RaBe₂Cl₆ (P-1)
functional: r2SCAN+rVV10
total spin moment per formula unit: 0.00 μB

AgSnSbTe₃ (P3m1)
functional: DFT (r2SCAN)
total spin moment per formula unit: 0.00 μB

CuGaBr4 (P-42c)
functional: r2SCAN+rVV10
total spin moment per formula unit: 0.00 μB

Y3Ta7O22 (P321)
functional: hybrid DFT (HSE06)
total spin moment per formula unit: 0.00 μB

beta-MnO2 (P42/mnm)
functional: r2SCAN+U
total spin moment per formula unit: 0.00 μB

Cu₃Ga₂IrO₆ (P6₃/mcm)
functional: DFT (r2SCAN)
total spin moment per formula unit: 0.00 μB

SrBe₂N₂ (I4/mcm)
functional: r2SCAN+rVV10
total spin moment per formula unit: 0.00 μB

Y₃SnN (Cmcm)
functional: DFT (r2SCAN)
total spin moment per formula unit: 0.00 μB